Na2InGaS4 (No. 121) by HSE => unit cell volume 398.6 Å³, number of atoms in the cell 16
rutile germanium(IV) oxide (No. 136) by MACE-MPA-0 (machine-learned potential) => unit cell volume 58.37 Å³, number of atoms in the cell 6, volume per atom 9.728 Å³
Sc3AlAsS3 (Immm) by GGA-PBEsol => unit cell volume 284.7 Å³, number of atoms in the cell 16, volume per atom 17.79 Å³
HfZr2N (No. 194) by r²SCAN => unit cell volume 142.7 Å³, number of formula units Z 2
Ti2MoNbC4 (No. 99) by HSE => unit cell volume 82.16 Å³, number of formula units Z 1
Sr2IrVO6 (No. 225) by r²SCAN => unit cell volume (Z = 4) 469.2 Å³, volume per atom 11.73 Å³
CuTaO3 (No. 167) by SevenNet-l3i5+D3(BJ) (machine-learned potential) => unit cell volume (hexagonal axes, Z = 6) 332.9 Å³
SrCP2 (No. 166) by rev-vdW-DF2 => unit cell volume (hexagonal axes) 366.5 Å³, number of atoms in the cell 12
zirconium pentatelluride (ZrTe5) (No. 63) by r²SCAN => unit cell volume (24 atoms) 858.0 Å³
dilithium cyanamide (Li2CN2) (No. 43) by r2SCAN+rVV10 => unit cell volume (Z = 8) 403.2 Å³
V8Au (No. 139) by PET-OMat-S (machine-learned potential) => unit cell volume (18 atoms) 250.6 Å³
K3Zn2F7 (I4/mmm) by PET-MAD-S 1.6 (machine-learned potential) => unit cell volume 345.4 Å³, number of atoms in the cell 24
Ti2V2Mo5 (No. 1) by r²SCAN => unit cell volume 272.9 Å³, number of formula units Z 2, volume per atom 15.16 Å³
AuGaS2 (I-42d) by HSEsol => unit cell volume (16 atoms) 328.8 Å³
SrPd2Al9 (No. 141) by r²SCAN => unit cell volume 834.2 Å³, number of atoms in the cell 48, volume per atom 17.38 Å³
Ta3Co8Al (No. 160) by GGA-PBE => unit cell volume (hexagonal axes, 36 atoms) 450.5 Å³